{"compound": "orthorhombic Sc2CoCuGa4", "space_group": "Amm2, No. 38", "method": "r²SCAN", "average volume per atom [Å³/atom]": 15.5}